crystal & space group & method & result \\
\hline
Cu2IBr & P-4m2 & rev-vdW-DF2 & cell volume V 100.6 Å³; number of atoms in the cell 4; volume per atom 25.15 Å³ \\
Y$_{5}$SiS$_{4}$ & I4/m & DFT-r2SCAN & conventional cell volume (Z = 2) 440.2 Å³ \\
RuIr8 & I4/mmm & DFT-r2SCAN & unit cell volume (Z = 2) 255.7 Å³ \\
SbGa$_{2}$PAs$_{2}$ & Cm & DFT-r2SCAN & volume of the unit cell 293.2 Å³; number of atoms in the cell 12 \\
strontium metaniobate & Pnma & DFT-r2SCAN & volume of the conventional unit cell 475.6 Å³; number of formula units Z 4 \\
calcium lutetium scandium oxide Ca$_{2}$Lu$_{3}$ScO$_{8}$ & Cm & DFT-HSE06 & volume of the unit cell 365.1 Å³; number of formula units Z 2; volume per atom 13.04 Å³ \\
intermetallic RhGa$_{2}$ & Fm-3m & DFT-r2SCAN & unit cell volume (Z = 4) 199.7 Å³ \\
ordered W$_{0.5}$Mo$_{0.5}$O$_{3}$ & R3m & revPBE0 & unit cell volume (hexagonal axes) 340.7 Å³; number of atoms in the cell 24 \\
strontium calcium neptunium nitride SrCa$_{2}$NpN$_{4}$ & Imma & DFT-r2SCAN & volume of the conventional unit cell (32 atoms) 497.3 Å³; volume per atom 15.54 Å³ \\
Ag$_{5}$PO$_{4}$Se & P4/nmm & DFT-r2SCAN & unit cell volume 343.7 Å³; number of atoms in the cell 22 \\
Cr3WB4 & Pc & DFT-r2SCAN & conventional cell volume (Z = 2) 141.2 Å³ \\
Fr$_{3}$CsBr$_{4}$I$_{4}$ & Amm2 & DFT-HSE06 & volume of the conventional unit cell (Z = 2) 1348 Å³ \\
zirconium tantalum carbide ZrTa$_{2}$C$_{3}$ & P-3m1 & DFT-r2SCAN & cell volume 70.28 Å³; number of atoms in the cell 6 \\
BaSrZn$_{2}$SnSi & P3m1 & DFT-r2SCAN & cell volume (6 atoms) 166.3 Å³ \\
orthorhombic lutetium tungstate & - & DFT-r2SCAN & unit-cell volume (Z = 4) 1372 Å³ \\
intermetallic Rh$_{7}$Ag & Fm-3m & GFN1-xTB (tight binding) & conventional cell volume 473.3 Å³; number of formula units Z 4 \\
intermetallic ZrTiV$_{10}$ & C2/m & MACE-MPA-0 (machine-learned potential) & volume of the unit cell 347.5 Å³; number of formula units Z 2; volume per atom 14.48 Å³ \\
Zn6GaHfSnO4N5 & Cc & DFT-HSE06 & volume of the conventional unit cell 917.3 Å³; number of formula units Z 4 \\
CuGaSe2 & P-4m2 & DFT-r2SCAN & unit cell volume (Z = 1) 87.16 Å³; volume per atom 21.79 Å³ \\
Al$_{4}$GaN$_{3}$As$_{2}$ & P1 & DFT-PBEsol & unit cell volume 145.2 Å³; number of formula units Z 1 \\
orthorhombic TiNiSi & - & PET-OMat-S (machine-learned potential) & volume of the unit cell (12 atoms) 158.2 Å³; volume per atom 13.18 Å³ \\
calcium vanadium oxide CaV$_{4}$O$_{8}$ & R-3m & DFT-PBEsol & unit cell volume (hexagonal axes) 467.0 Å³; number of atoms in the cell 39 \\
InGa3O6 & Cm & DFT-HSE06 & conventional cell volume 228.4 Å³; number of formula units Z 2 \\
strontium tantalum oxide Sr$_{2}$TaO$_{4}$ & I4/mmm & DFT (LDA) & unit cell volume (Z = 2) 195.9 Å³ \\
intermetallic Mo$_{2}$Re & Fmmm & vdW-DF-cx & cell volume 183.0 Å³; number of atoms in the cell 12 \\
AgAu2Al & P63/mmc & DFT-PBEsol & conventional cell volume 139.8 Å³; number of atoms in the cell 8 \\
intermetallic Pd$_{2}$MnGa & Fm-3m & SevenNet-0 (machine-learned potential) & unit cell volume 238.9 Å³; number of formula units Z 4 \\
RbLaSSe & R3m & DFT-HSE06 & unit-cell volume (hexagonal axes, Z = 3) 389.2 Å³; volume per atom 32.44 Å³ \\
intermetallic CaY$_{3}$In$_{4}$ & R-3m & DFT-r2SCAN & volume of the unit cell (hexagonal axes, 24 atoms) 643.9 Å³; volume per atom 26.83 Å³ \\
CuAs$_{7}$PS$_{7}$Br & P2$_{1}$/c & r2SCAN+rVV10 & volume of the unit cell (68 atoms) 1763 Å³ \\
NbVO4 & Cmmm & r2SCAN+U & unit-cell volume (12 atoms) 133.2 Å³ \\
ordered In$_{0.75}$Ga$_{0.25}$N & Pm & GFN1-xTB (tight binding) & unit-cell volume (8 atoms) 128.9 Å³ \\